DFT results

[r2SCAN] ClHfN2Sm (space group P3m1, no. 156): cell volume = 89.90 Å³, number of atoms in the cell = 5, volume per atom = 17.98 Å³
[TM] Pt2Sc3Zn (space group P4/mmm, no. 123): cell volume = 106.1 Å³, number of formula units Z = 1
[PET-OMAD-S+D3(BJ) (machine-learned potential)] Ba6S3Se5Zr (space group Fmm2, no. 42): cell volume (Z = 4) = 1987 Å³
[PET-OMat-S (machine-learned potential)] AgAl3Pr (space group I4mm, no. 107): cell volume (10 atoms) = 208.4 Å³
[PBEsol] CoPtSi2 (space group P21, no. 4): cell volume = 100.1 Å³, number of formula units Z = 2, volume per atom = 12.51 Å³
[MACE-MPA-0 (machine-learned potential)] MgN2V (space group R-3m, no. 166): cell volume (hexagonal axes) = 112.0 Å³, number of atoms in the cell = 12
[PET-MAD-S 1.6 (machine-learned potential)] β-ditantalum nitride: cell volume = 120.1 Å³, number of formula units Z = 3
[optB88-vdW] GaLaPdY (space group Amm2, no. 38): cell volume = 199.7 Å³, number of formula units Z = 2
[LDA] Ba2GdInSe5 (space group Cmc21, no. 36): cell volume (36 atoms) = 1008 Å³
[r2SCAN+D3(BJ)] BaCuRh2 (space group R-3m, no. 166): cell volume (hexagonal axes) = 267.5 Å³, number of atoms in the cell = 12, volume per atom = 22.29 Å³
[r2SCAN] Os2CrGe (space group Fm-3m): cell volume (16 atoms) = 216.2 Å³, volume per atom = 13.51 Å³
[PBEsol] Cd2SSe (space group R-3m): cell volume (hexagonal axes) = 253.0 Å³, number of formula units Z = 3
[r2SCAN] GaGeLa2Zn2 (space group P-6m2, no. 187): cell volume (Z = 1) = 141.5 Å³
[PET-OMat-S (machine-learned potential)] CdO6Sr2W (space group Pmmn, no. 59): cell volume = 293.3 Å³, number of formula units Z = 2
[PET-OMat-S (machine-learned potential)] Li4AgInGe2 (space group R-3m): cell volume (hexagonal axes, 24 atoms) = 391.5 Å³, volume per atom = 16.31 Å³
[AM05] Al2CuNi3 (space group P-6m2, no. 187): cell volume = 69.03 Å³, number of formula units Z = 1
[LAK] hcp erbium: cell volume (2 atoms) = 65.42 Å³
[r2SCAN] L12 Pt3V: cell volume = 59.26 Å³, number of atoms in the cell = 4, volume per atom = 14.82 Å³
[r2SCAN] B1 cesium iodide: cell volume (8 atoms) = 473.5 Å³
[PBEsol] Hf5Si3 (space group P63/mcm, no. 193): cell volume (16 atoms) = 287.8 Å³
[LAK] gallium nitride: cell volume = 47.16 Å³, number of atoms in the cell = 4
[r2SCAN+U] FeH2KO6P2 (space group P63mc, no. 186): cell volume (24 atoms) = 301.7 Å³
[HSEsol] GaPt2Zr (space group P63/mmc, no. 194): cell volume (Z = 2) = 134.1 Å³, volume per atom = 16.77 Å³
[PET-OMAD-S (machine-learned potential)] AlAs2Ga3N2 (space group Cmm2, no. 35): cell volume = 259.9 Å³, number of formula units Z = 2
[rev-vdW-DF2] As2Ge3Sb (space group C2/m, no. 12): cell volume (24 atoms) = 602.5 Å³
[LDA] AlInN4ScY (space group Cm, no. 8): cell volume (16 atoms) = 224.3 Å³
[PBEsol] AgCrTe2 (space group Cm) (remark: not the ground state): cell volume (8 atoms) = 197.2 Å³
[LDA] BiIn2Sb3 (space group P-6m2, no. 187): cell volume = 164.3 Å³, number of atoms in the cell = 6, volume per atom = 27.38 Å³
[PET-MAD-S 1.6+D3(BJ) (machine-learned potential)] FeSi-type osmium monosilicide (space group P213, no. 198): cell volume = 105.6 Å³, number of atoms in the cell = 8
[TPSS] CN3Zr4 (space group Pm-3m, no. 221): cell volume (Z = 1) = 98.62 Å³, volume per atom = 12.33 Å³
[r2SCAN] Ag2In2S5Zn (space group Cm, no. 8): cell volume (Z = 2) = 469.4 Å³, volume per atom = 23.47 Å³
[r2SCAN] HfN5RbTaZr2 (space group P3m1, no. 156): cell volume (Z = 1) = 130.8 Å³, volume per atom = 13.08 Å³